Calculations on CaAu$_2$SnS$_4$ (I222) with r2SCAN+rVV10 yield an energy above hull of 90 meV/atom, a cohesive energy of 3.95 eV/atom, a density of 5.81 g/cm³ and a formation energy with spin-orbit coupling of -0.737 eV/atom.